Computed values

With DFT-r2SCAN, we obtain for BaLaMg2Rh [P4/mmm] an elastic constant C11 of 73.8 GPa, an elastic constant C12 of 7.1 GPa, an elastic constant C13 of 21.7 GPa, an elastic constant C33 of 133 GPa, an elastic constant C44 of 18.2 GPa and an elastic constant C66 of 10.0 GPa.

Calculations on In2Te3 [Cm] with r2SCAN+rVV10 (remark: elastically unstable) yield an elastic constant C44 of -4.0 GPa, an elastic constant C55 of 7.5 GPa, an elastic constant C66 of 11.1 GPa, an elastic constant C15 of 9.5 GPa, an elastic constant C25 of 6.9 GPa and an elastic constant C35 of 6.1 GPa.

Calculations on SrMg2Sn2 [I4/mmm] with DFT-r2SCAN yield an elastic constant C11 of 84.3 GPa, an elastic constant C12 of 13.6 GPa, an elastic constant C13 of 25.5 GPa, an elastic constant C33 of 84.9 GPa, an elastic constant C44 of 21.2 GPa and an elastic constant C66 of 16.7 GPa.

With DFT-r2SCAN, we obtain for Ca3PdP2 [Pnma] an elastic constant C11 of 116 GPa, an elastic constant C12 of 36.8 GPa, an elastic constant C13 of 39.7 GPa, an elastic constant C22 of 127 GPa, an elastic constant C23 of 36.8 GPa and an elastic constant C33 of 67.7 GPa.

Calculations on MnP4O12 [P2_1] with r2SCAN+U and HSE06 yield an elastic constant C11 of 109 GPa, an elastic constant C12 of 26.9 GPa, an elastic constant C13 of 21.8 GPa, an elastic constant C22 of 109 GPa, an elastic constant C23 of 3.4 GPa and an elastic constant C33 of 37.4 GPa.

With DFT-r2SCAN, we obtain for HfZr2Se4 [C2/m] an elastic constant C44 of 54.2 GPa, an elastic constant C55 of 40.8 GPa, an elastic constant C66 of 44.9 GPa, an elastic constant C15 of -11.6 GPa, an elastic constant C25 of 17.2 GPa and an elastic constant C35 of 19.3 GPa.

Calculations on ScHfZn6 [Amm2] with DFT-r2SCAN yield an elastic constant C11 of 197 GPa, an elastic constant C12 of 79.0 GPa, an elastic constant C13 of 49.8 GPa, an elastic constant C22 of 115 GPa, an elastic constant C23 of 92.3 GPa and an elastic constant C33 of 167 GPa.

With DFT-r2SCAN, we obtain for Ta3Fe8Pt [R3m] an elastic constant C11 of 354 GPa, an elastic constant C12 of 128 GPa, an elastic constant C13 of 115 GPa, an elastic constant C33 of 362 GPa, an elastic constant C44 of 93.1 GPa and an elastic constant C14 of -23.0 GPa.

Calculations on FeCoRhPt [I-4m2] with DFT-r2SCAN yield an elastic constant C11 of 269 GPa, an elastic constant C12 of 145 GPa, an elastic constant C13 of 197 GPa, an elastic constant C33 of 304 GPa, an elastic constant C44 of 133 GPa and an elastic constant C66 of 151 GPa.

With DFT-r2SCAN, we obtain for La6YMg5 [Cmmm] an elastic constant C11 of 69.2 GPa, an elastic constant C12 of 3.6 GPa, an elastic constant C13 of 28.6 GPa, an elastic constant C22 of 68.9 GPa, an elastic constant C23 of 28.1 GPa and an elastic constant C33 of 42.4 GPa.

With DFT-r2SCAN, we obtain for Sc2TiO5 [Cmc2_1] an elastic constant C44 of 87.7 GPa, an elastic constant C55 of 85.9 GPa and an elastic constant C66 of 35.8 GPa.

Calculations on SrCdAs2O7 [P-1] with DFT-r2SCAN yield an elastic constant C44 of 31.0 GPa, an elastic constant C55 of 39.5 GPa, an elastic constant C66 of 27.3 GPa, an elastic constant C14 of -3.2 GPa, an elastic constant C15 of -4.1 GPa and an elastic constant C16 of -0.2 GPa.

Calculations on BaRhN [P4_2/mmc] with DFT-r2SCAN yield an elastic constant C11 of 262 GPa, an elastic constant C12 of 41.7 GPa, an elastic constant C13 of 50.3 GPa, an elastic constant C33 of 128 GPa, an elastic constant C44 of 28.2 GPa and an elastic constant C66 of 21.6 GPa.

Calculations on C4H6ClN3Zn [P21/c] with r2SCAN+rVV10 yield an elastic constant C46 of -8.0 GPa.

With r2SCAN+rVV10 and r2SCAN, we obtain for In2S3 [P6_1] an elastic constant C11 of 46.5 GPa, an elastic constant C12 of 23.8 GPa, an elastic constant C13 of 18.4 GPa, an elastic constant C33 of 43.2 GPa and an elastic constant C44 of 17.1 GPa.

With r2SCAN+rVV10, we obtain for Eu2Cd2As3 [C2/m] an elastic constant C44 of 41.9 GPa, an elastic constant C55 of 35.0 GPa, an elastic constant C66 of 28.9 GPa, an elastic constant C15 of -6.9 GPa, an elastic constant C25 of 3.7 GPa and an elastic constant C35 of -6.7 GPa.

With r2SCAN+rVV10, we obtain for BiSiSe3 [R-3] an elastic constant C15 of 4.9 GPa.

With DFT-r2SCAN, we obtain for TaSi [Immm] an elastic constant C44 of 191 GPa, an elastic constant C55 of 97.6 GPa and an elastic constant C66 of 83.9 GPa.

Calculations on Y2Co3 [Immm] with DFT-r2SCAN yield an elastic constant C11 of 162 GPa, an elastic constant C12 of 80.2 GPa, an elastic constant C13 of 52.5 GPa, an elastic constant C22 of 164 GPa, an elastic constant C23 of 58.5 GPa and an elastic constant C33 of 146 GPa.

With DFT-r2SCAN, we obtain for Nb4CS5 [C2/m] an elastic constant C44 of 64.4 GPa, an elastic constant C55 of 48.2 GPa, an elastic constant C66 of 58.7 GPa, an elastic constant C15 of 8.7 GPa, an elastic constant C25 of -11.3 GPa and an elastic constant C35 of -18.7 GPa.

Calculations on W6AlSi [Pm-3] with DFT-r2SCAN yield an elastic constant C11 of 564 GPa, an elastic constant C12 of 142 GPa and an elastic constant C44 of 130 GPa.

With r2SCAN+U, we obtain for InGeWO6 [P42nm] an elastic constant C11 of 313 GPa, an elastic constant C12 of 197 GPa, an elastic constant C13 of 168 GPa, an elastic constant C33 of 448 GPa, an elastic constant C44 of 108 GPa and an elastic constant C66 of 209 GPa.

With r2SCAN+U, we obtain for A-site-ordered perovskite HoCu3Mn4O12 an elastic constant C11 of 360 GPa, an elastic constant C12 of 154 GPa and an elastic constant C44 of 113 GPa.

Calculations on vacancy-ordered double perovskite Cs2SnCl6 [Fm-3m] with r2SCAN+rVV10 yield an elastic constant C11 of 23.4 GPa, an elastic constant C12 of 11.5 GPa and an elastic constant C44 of 10.9 GPa.

Calculations on Y5RhAu2 [Pbam] with DFT-r2SCAN yield an elastic constant C11 of 76.3 GPa, an elastic constant C12 of 55.8 GPa, an elastic constant C13 of 68.0 GPa, an elastic constant C22 of 108 GPa, an elastic constant C23 of 63.3 GPa and an elastic constant C33 of 110 GPa.

Calculations on C11H12N2OS [P-1] with r2SCAN+rVV10 yield an elastic constant C45 of 0.3 GPa, an elastic constant C46 of -2.2 GPa and an elastic constant C56 of 0.3 GPa.

Calculations on Ca4PtCu3 [Pmm2] with DFT-r2SCAN yield an elastic constant C11 of 66.3 GPa, an elastic constant C12 of 34.0 GPa, an elastic constant C13 of 30.8 GPa, an elastic constant C22 of 78.5 GPa, an elastic constant C23 of 34.8 GPa and an elastic constant C33 of 70.5 GPa.

With DFT-r2SCAN, we obtain for Pd2US4 [I4_1/a] an elastic constant C11 of 123 GPa, an elastic constant C12 of 74.9 GPa, an elastic constant C13 of 73.0 GPa, an elastic constant C33 of 214 GPa, an elastic constant C44 of 21.7 GPa and an elastic constant C66 of 27.9 GPa.

With r2SCAN+U, we obtain for YFeIrO6 [P-31c] an elastic constant C11 of 310 GPa, an elastic constant C12 of 146 GPa, an elastic constant C13 of 121 GPa, an elastic constant C33 of 193 GPa, an elastic constant C44 of 88.8 GPa and an elastic constant C15 of -30.5 GPa.

With r2SCAN+rVV10, we obtain for Sc4Bi2SbSe [P2/m] an elastic constant C44 of 57.4 GPa, an elastic constant C55 of 57.8 GPa, an elastic constant C66 of 44.2 GPa, an elastic constant C15 of -18.7 GPa, an elastic constant C25 of 18.3 GPa and an elastic constant C35 of 0.0 GPa.

Calculations on La2Ag2O2TeSe [P4mm] with DFT-r2SCAN yield an elastic constant C11 of 138 GPa, an elastic constant C12 of 49.8 GPa, an elastic constant C13 of 48.8 GPa, an elastic constant C33 of 84.3 GPa, an elastic constant C44 of 31.4 GPa and an elastic constant C66 of 43.3 GPa.

With DFT-r2SCAN, we obtain for Pd6AuBi [Fm-3m] an elastic constant C11 of 181 GPa, an elastic constant C12 of 151 GPa and an elastic constant C44 of 59.3 GPa.